Simulation summary

Q: What does DFT-r2SCAN give for F8 Hg1 Na2 Y1 (space group #2)?
A: The nearest neighbours (Hg–F) is 2.08 Å, the nearest neighbours (Y–F) is 2.20 Å and the nearest neighbours (Na–F) is 2.28 Å.

Q: What does r2SCAN+rVV10 give for Br2 Cs3 I3 Tl2 (space group #139)?
A: The nearest neighbours (Tl–Br) is 3.12 Å, the nearest neighbours (Tl–I) is 3.67 Å and the nearest neighbours (Cs–I) is 3.74 Å.

Task: estimate the DFT-r2SCAN result for Co1 Hf3 Te2 Y3 (space group #189).
Answer: nearest neighbours (Hf–Co) 2.62 Å and nearest neighbours (Y–Te) 3.13 Å

Task: estimate the DFT-r2SCAN result for Ca2 Pt4 Sn3 (space group #64).
Answer: nearest neighbours (Pt–Sn) 2.68 Å and nearest neighbours (Ca–Pt) 3.00 Å

Task: estimate the DFT-r2SCAN result for Y2MgAu3Ga4 (space group P-4m2).
Answer: nearest neighbours (Au–Ga) 2.48 Å, nearest neighbours (Mg–Ga) 2.66 Å and nearest neighbours (Y–Ga) 3.18 Å

Task: estimate the DFT-r2SCAN result for YRh2Sn (space group P63/mmc).
Answer: nearest neighbours (Rh–Sn) 2.68 Å and nearest neighbours (Y–Rh) 2.98 Å

Q: What does DFT-r2SCAN give for Ac1 O6 Pu1 Y1 (space group #163)?
A: The nearest neighbours (Pu–O) is 2.07 Å, the nearest neighbours (Y–O) is 2.26 Å and the nearest neighbours (Ac–O) is 2.56 Å.

Q: What does DFT-r2SCAN give for Ag2 Cu1 F4 (space group #12)?
A: The nearest neighbours (Cu–F) is 1.87 Å and the nearest neighbours (Ag–F) is 2.34 Å.

Task: estimate the DFT-r2SCAN result for Au1 Dy1 In1 (space group #189).
Answer: nearest neighbours (Au–In) 2.82 Å and nearest neighbours (Dy–Au) 3.06 Å

Q: What does DFT-r2SCAN give for Au1 Cu5 Pd4 (space group #123)?
A: The nearest neighbours (Pd–Cu) is 2.58 Å and the nearest neighbours (Cu–Au) is 2.65 Å.

Task: estimate the DFT-r2SCAN result for Au9 La1 Pt3 (space group #12).
Answer: nearest neighbours (Pt–Au) 2.71 Å, nearest neighbours (Au–Au) 2.72 Å and nearest neighbours (La–Au) 3.15 Å

Task: estimate the r2SCAN+U+rVV10 result for Br1 I3 Ni2 (space group #12).
Answer: nearest neighbours (Ni–Br) 2.59 Å and nearest neighbours (Ni–I) 2.72 Å

Q: What does DFT-r2SCAN give for Ce4NS3Cl3 (space group Cmc21)?
A: The nearest neighbours (Ce–N) is 2.27 Å, the nearest neighbours (Ce–S) is 2.84 Å and the nearest neighbours (Ce–Cl) is 2.94 Å.

Task: estimate the DFT-r2SCAN result for cubic SZO (space group #221).
Answer: nearest neighbours (Zr–O) 2.07 Å and nearest neighbours (Sr–O) 2.93 Å

Task: estimate the r2SCAN+rVV10 result for Ba1 Bi2 Sb1 (space group #123).
Answer: nearest neighbours (Ba–Sb) 3.54 Å and nearest neighbours (Bi–Bi) 3.54 Å

Q: What does DFT-r2SCAN give for Ba1 Cu1 Ge1 (space group #62)?
A: The nearest neighbours (Cu–Ge) is 2.39 Å and the nearest neighbours (Ba–Cu) is 3.28 Å.

Task: estimate the r2SCAN+rVV10 result for Cl5 K1 Rb2 Zn1 (space group #140).
Answer: nearest neighbours (Zn–Cl) 2.25 Å, nearest neighbours (Rb–Cl) 3.19 Å and nearest neighbours (K–Cl) 3.51 Å

Task: estimate the DFT-r2SCAN result for Ho3 Li4 Sb1 Se8 (space group #166).
Answer: nearest neighbours (Li–Se) 2.83 Å, nearest neighbours (Ho–Se) 2.84 Å and nearest neighbours (Sb–Se) 2.86 Å

Task: estimate the r2SCAN+rVV10 result for Ag1 Au2 P1 S4 (space group #23).
Answer: nearest neighbours (P–S) 2.08 Å, nearest neighbours (Au–S) 2.33 Å and nearest neighbours (Ag–S) 2.61 Å

Task: estimate the DFT-r2SCAN result for Al1 Mn1 S7 Y3 (space group #173).
Answer: nearest neighbours (Al–S) 2.23 Å, nearest neighbours (Mn–S) 2.50 Å and nearest neighbours (Y–S) 2.75 Å

Q: What does r2SCAN+U give for RbTl2Ni2F7 (space group I4/mmm)?
A: The nearest neighbours (Ni–F) is 1.97 Å, the nearest neighbours (Rb–F) is 2.87 Å and the nearest neighbours (Tl–F) is 2.87 Å.

Task: estimate the DFT-r2SCAN result for Al1 In2 Zr1 (space group #119).
Answer: nearest neighbours (In–Al) 2.95 Å and nearest neighbours (Zr–In) 2.95 Å

Q: What does r2SCAN+rVV10 give for Ca3PuBr8 (space group R-3m)?
A: The nearest neighbours (Ca–Br) is 2.89 Å and the nearest neighbours (Pu–Br) is 3.00 Å.

Q: What does r2SCAN+U give for K3Sr2WO6 (space group P-1)?
A: The nearest neighbours (W–O) is 1.95 Å, the nearest neighbours (Sr–O) is 2.47 Å and the nearest neighbours (K–O) is 2.64 Å.

Task: estimate the r2SCAN+U result for Cr2 O4 Sr1 (space group #62).
Answer: nearest neighbours (Cr–O) 1.98 Å and nearest neighbours (Sr–O) 2.47 Å

Task: estimate the DFT-r2SCAN result for Ge4 La1 Sr1 (space group #119).
Answer: nearest neighbours (Ge–Ge) 2.39 Å, nearest neighbours (La–Ge) 3.25 Å and nearest neighbours (Sr–Ge) 3.27 Å

Task: estimate the DFT-r2SCAN result for Y2WO6 (space group P42/mnm).
Answer: nearest neighbours (W–O) 1.93 Å and nearest neighbours (Y–O) 2.23 Å

Task: estimate the DFT-r2SCAN result for Co5 Lu1 P3 (space group #62).
Answer: nearest neighbours (Co–P) 2.13 Å and nearest neighbours (Lu–P) 2.74 Å

Task: estimate the DFT-r2SCAN result for CaAg4In6 (space group I-42m).
Answer: nearest neighbours (Ag–In) 2.68 Å and nearest neighbours (Ca–Ag) 3.39 Å

Task: estimate the DFT-r2SCAN result for At1 Gd3 S8 Si2 (space group #15).
Answer: nearest neighbours (Si–S) 2.11 Å, nearest neighbours (Gd–S) 2.86 Å and nearest neighbours (Gd–At) 3.24 Å

Q: What does r2SCAN+rVV10 give for Ag(C2H6N2S)(CN) (space group #2)?
A: The nearest neighbours (N–H) is 1.02 Å, the nearest neighbours (C–H) is 1.09 Å, the nearest neighbours (C–N) is 1.17 Å, the nearest neighbours (C–S) is 1.73 Å and the nearest neighbours (Ag–C) is 2.11 Å.

Task: estimate the r2SCAN+rVV10 result for Cs1 Pd1 Rb1 Se2 (space group #44).
Answer: nearest neighbours (Pd–Se) 2.50 Å, nearest neighbours (Rb–Se) 3.53 Å and nearest neighbours (Cs–Se) 3.55 Å